r²SCAN predicts that Ti8Si (I4/mmm) has a spectral extent of optical hyperbolicity of 0.00 eV and a mean imaginary part of the interband dielectric function from 800 to 2500 nm of 52. r²SCAN predicts that BiIn6Mg2 (C2/m) has a spectral extent of optical hyperbolicity of 0.00 eV and a mean imaginary part of the interband dielectric function from 800 to 2500 nm of 93. r²SCAN predicts that La2AuZn3 (Fmmm) has a spectral extent of optical hyperbolicity of 0.00 eV and a mean imaginary part of the interband dielectric function from 800 to 2500 nm of 42. r²SCAN predicts that Ga6RuSr2 (P-3m1) has a spectral extent of optical hyperbolicity of 0.00 eV and a mean imaginary part of the interband dielectric function from 800 to 2500 nm of 56. r²SCAN predicts that Pt3Sr7 (Pnma) has a spectral extent of optical hyperbolicity of 0.00 eV and a mean imaginary part of the interband dielectric function from 800 to 2500 nm of 28. r²SCAN predicts that AgKF5 (C2/m) has a spectral extent of optical hyperbolicity of 2.94 eV and a mean imaginary part of the interband dielectric function from 800 to 2500 nm of 0.05. r²SCAN gives CuNi2Cr (P4/mmm) a spectral extent of optical hyperbolicity of 0.00 eV and a mean imaginary part of the interband dielectric function from 800 to 2500 nm of 66. r²SCAN gives Ga2NiSc5 (Pbam) a spectral extent of optical hyperbolicity of 0.00 eV and a mean imaginary part of the interband dielectric function from 800 to 2500 nm of 39. r²SCAN gives AuRh8La3 (R-3m) a spectral extent of optical hyperbolicity of 0.00 eV and a mean imaginary part of the interband dielectric function from 800 to 2500 nm of 50. r²SCAN gives GaZnAu2Ba (I-4m2) a spectral extent of optical hyperbolicity of 0.00 eV and a mean imaginary part of the interband dielectric function from 800 to 2500 nm of 32. r²SCAN gives YNi2Al (Pmmn) a spectral extent of optical hyperbolicity of 0.00 eV and a mean imaginary part of the interband dielectric function from 800 to 2500 nm of 37. r²SCAN gives Ag3Ga2Al4 (P-1) a spectral extent of optical hyperbolicity of 0.00 eV and a mean imaginary part of the interband dielectric function from 800 to 2500 nm of 70. r²SCAN gives Al4Zr5 (P63/mcm) a spectral extent of optical hyperbolicity of 0.00 eV and a mean imaginary part of the interband dielectric function from 800 to 2500 nm of 35. r²SCAN predicts that IrZn3 (P63/mmc) has a spectral extent of optical hyperbolicity of 0.00 eV and a mean imaginary part of the interband dielectric function from 800 to 2500 nm of 38. r²SCAN predicts that CaLa2Au3 (P4/mmm) has a spectral extent of optical hyperbolicity of 0.00 eV and a mean imaginary part of the interband dielectric function from 800 to 2500 nm of 30. r²SCAN gives In4Ir2Mg (R-3m) a spectral extent of optical hyperbolicity of 0.00 eV and a mean imaginary part of the interband dielectric function from 800 to 2500 nm of 34. r²SCAN gives Y8GeSe4S3 (R-3m) a spectral extent of optical hyperbolicity of 0.00 eV and a mean imaginary part of the interband dielectric function from 800 to 2500 nm of 16. r²SCAN predicts that SrNi2Ga2 (I4/mmm) has a spectral extent of optical hyperbolicity of 0.00 eV and a mean imaginary part of the interband dielectric function from 800 to 2500 nm of 19. r²SCAN gives ZrNb3V8 (P3m1) a spectral extent of optical hyperbolicity of 0.00 eV and a mean imaginary part of the interband dielectric function from 800 to 2500 nm of 55. r²SCAN predicts that BiCaO3 (Pnma) has a spectral extent of optical hyperbolicity of 0.82 eV and a mean imaginary part of the interband dielectric function from 800 to 2500 nm of 5.3. r²SCAN gives In2ZnCa4 (R-3m) a spectral extent of optical hyperbolicity of 0.00 eV and a mean imaginary part of the interband dielectric function from 800 to 2500 nm of 30. r²SCAN gives Zn2Ba (C2/m) a spectral extent of optical hyperbolicity of 0.00 eV and a mean imaginary part of the interband dielectric function from 800 to 2500 nm of 35. r²SCAN gives Sr2NiPtN (P4/mmm) a spectral extent of optical hyperbolicity of 0.40 eV and a mean imaginary part of the interband dielectric function from 800 to 2500 nm of 11. r²SCAN gives AgMg4Sr5 (P4/mmm) a spectral extent of optical hyperbolicity of 0.00 eV and a mean imaginary part of the interband dielectric function from 800 to 2500 nm of 16. r²SCAN gives VW4Mo (P-3m1) a spectral extent of optical hyperbolicity of 0.00 eV and a mean imaginary part of the interband dielectric function from 800 to 2500 nm of 30. r²SCAN predicts that Ag2CaBa2 (P4/mbm) has a spectral extent of optical hyperbolicity of 0.00 eV and a mean imaginary part of the interband dielectric function from 800 to 2500 nm of 34. r²SCAN predicts that RuTa5 (P4/mmm) has a spectral extent of optical hyperbolicity of 0.00 eV and a mean imaginary part of the interband dielectric function from 800 to 2500 nm of 40. r²SCAN gives ordered CaAg2Ga0.5Al1.5 (P-4m2) a spectral extent of optical hyperbolicity of 0.00 eV and a mean imaginary part of the interband dielectric function from 800 to 2500 nm of 33. r²SCAN gives Mo5W2V5 (C2/m) a spectral extent of optical hyperbolicity of 0.00 eV and a mean imaginary part of the interband dielectric function from 800 to 2500 nm of 49. r²SCAN predicts that La3Pd2Ge7 (P2/m) has a spectral extent of optical hyperbolicity of 0.00 eV and a mean imaginary part of the interband dielectric function from 800 to 2500 nm of 41. r²SCAN gives Sn2Pd3Sr (P6/mmm) a spectral extent of optical hyperbolicity of 0.00 eV and a mean imaginary part of the interband dielectric function from 800 to 2500 nm of 26. r²SCAN predicts that Al2Ni4Ca3 (C2/m) has a spectral extent of optical hyperbolicity of 0.00 eV and a mean imaginary part of the interband dielectric function from 800 to 2500 nm of 28.